First-principles data

[r2SCAN] HfZr4C4 (space group I4/m): magnitude of e²qQ/h at the Zr site = 27.0 MHz, position of the highest-frequency peak in the zirconium NQR spectrum = 8.05 MHz, principal EFG component Vzz at the C site = -0.80 ×10²¹ V/m², η of the EFG at C = 0.43
[r2SCAN] LaPt2Ga2 (space group I4/mmm): magnitude of e²qQ/h at the Ga site = 5.49 MHz, position of the highest-frequency peak in the gallium NQR spectrum = 2.75 MHz
[r2SCAN] Sr2Mn2CuAs2O2 (space group I-4m2): magnitude of e²qQ/h at the Cu site = 5.51 MHz, position of the highest-frequency peak in the copper NQR spectrum = 2.75 MHz, principal EFG component Vzz at the As site = 4.05 ×10²¹ V/m², η of the EFG at As = 0.49, magnitude of e²qQ/h at the As site = 30.5 MHz, position of the highest-frequency peak in the arsenic NQR spectrum = 15.8 MHz
[r2SCAN] orthorhombic Sc2HfNi3 (space group Cmmm): magnitude of e²qQ/h at the Hf site = 331 MHz, position of the highest-frequency peak in the hafnium NQR spectrum = 64.0 MHz
[r2SCAN] orthorhombic ScRuSi2 (space group Pnma): magnitude of e²qQ/h at the Ru site = 44.8 MHz, position of the highest-frequency peak in the ruthenium NQR spectrum = 13.4 MHz
[r²SCAN+U] monoclinic CuMg(SeO4)2 (space group P21/c): magnitude of e²qQ/h at the Mg site = 5.45 MHz, position of the highest-frequency peak in the magnesium NQR spectrum = 1.52 MHz, principal EFG component Vzz at the Se site = -3.73 ×10²¹ V/m², η of the EFG at Se = 0.58
[r2SCAN] tetragonal Ir2InGa2 (space group P4/mbm): magnitude of e²qQ/h at the Ga site = 25.2 MHz, position of the highest-frequency peak in the gallium NQR spectrum = 13.5 MHz
[r2SCAN] Cu2Au4AlSn (space group R-3m): magnitude of e²qQ/h at the Al site = 1.46 MHz, position of the highest-frequency peak in the aluminum NQR spectrum = 0.438 MHz, principal EFG component Vzz at the Sn site = 6.11 ×10²¹ V/m², η of the EFG at Sn = 0.00
[r²SCAN+rVV10] KSr2USe5 (space group Immm): magnitude of e²qQ/h at the Sr site = 28.1 MHz, position of the highest-frequency peak in the strontium NQR spectrum = 4.59 MHz
[r2SCAN] zircon DyVO4: magnitude of e²qQ/h at the O site = 1.20 MHz, position of the highest-frequency peak in the oxygen NQR spectrum = 0.332 MHz
[r2SCAN] La3CoGa5 (space group P-62m): magnitude of e²qQ/h at the Co site = 19.1 MHz, position of the highest-frequency peak in the cobalt NQR spectrum = 4.10 MHz
[r²SCAN+U] tetragonal KSrNpO4 (space group I4mm): magnitude of e²qQ/h at the Sr site = 46.9 MHz, position of the highest-frequency peak in the strontium NQR spectrum = 7.81 MHz